cubic S4SiZn2 (Fd-3m) by HSE06 → magnetic moment 0.00 μB/formula unit